Calculations on Mg14ZnFeO16 (Pmmm, orthorhombic) with r2SCAN+U and HSE06 yield a wavenumber of the highest-lying longitudinal polar phonon of 706 1/cm.
With PBEsol, we obtain for Lu2SbO2 (I4/mmm) a second-order elastic constant C33 of 135.2 GPa, a second-order elastic constant C44 of 24.51 GPa, a Poisson's ratio νH in the Hill approximation of 0.298, a longitudinal sound speed in the polycrystalline material of 3.817 km s⁻¹, a transverse wave speed cT in a polycrystalline solid of 2.047 km s⁻¹ and an elastic-constant Debye temperature TD of 259.8 K.
With PET-OMat-S (machine-learned potential), we obtain for Ag-site Ni (NiAg) (site 3 of 4) in Ag2Cu3In (P3m1, trigonal) (1 in 16) a substitution energy E_sub of 0.52 eV.
Calculations on ScRh3Sb2 (C2/m, monoclinic) with r2SCAN yield a Rh–Sb nearest-neighbor distance of 2.51 angstrom and a Sc–Rh nearest-neighbor distance of 2.79 angstrom.
With r2SCAN, we obtain for the (0001) face of YHf3N4 (R-3m, rhombohedral) an electron work function of 3.60 eV.
Calculations on La6Pt2N (P21/c) with r2SCAN yield a density of 8.00 g/cc, an energy relative to competing phases of 18 meV per atom and a density of states at the Fermi level of 0.83 per eV per atom.
With r2SCAN+rVV10, we obtain for rubidium tetrathiophosphate (Rb3PS4) (Pnma, orthorhombic) a Rb-projected mean phonon frequency of 74 1/cm, a P-projected mean phonon frequency of 408 1/cm and a S-projected mean phonon frequency of 220 1/cm.
Calculations on Ba2YWO6 (C2/m) with r2SCAN+U shifted to the HSE06 gap yield a long-wavelength index of refraction of 2.17, an electronic contribution to the dielectric constant of 4.72, a RI at 589 nm of 2.30, a long-wavelength refractive-index anisotropy of 0.009, a Δn(589 nm) of 0.083 and a photon energy at which the direct absorption coefficient reaches 1 μm⁻¹ of 2.61 eV.
With PET-MAD-S 1.6 (machine-learned potential), we obtain for a neutral Pd monovacancy (VPd) (12-fold site) in Pd4Sn (Fdd2, orthorhombic) (30-atom cell, Pd-rich) a formation energy of 1.00 eV.
Calculations on terbium trialuminide (TbAl3) (R-3m, rhombohedral) with r2SCAN yield an orbital-resolved DOS at EF for Tb 5d (eV⁻¹ per Tb atom) of 0.41 and an orbital-resolved DOS at EF for Al 3p (eV⁻¹ per Al atom) of 0.21.
Calculations on a tetragonal WSi2(110) contact on monoclinic InGa3N4(010) [wurtzite (11-20)] with r2SCAN+rVV10 with HSE06 band edges (remark: this method failed a lab check: a barrier's change between two metals on one substrate) yield an n-type barrier height of 0.116 eV and a p-type barrier height of 2.07 eV.
With r2SCAN, we obtain for Y3Ga3Si (Imm2) an incompressibility of 80 GPa.